Simulation summary

When Ru₂Ni₄Al₂C [P4/mmm] is calculated with DFT (r2SCAN), the reflectance at 589 nm is 57.91 %, the index of refraction at 589 nm is 2.657, the extinction coefficient at 589 nm is 3.446, the index of refraction at 193 nm is 2.091 and the extinction coefficient at 193 nm is 1.795.

When perovskite CdTiO₃ [Pnma] is calculated with G0W0+BSE, the reflectance at 589 nm is 20.21 % and the index of refraction at 589 nm is 2.634.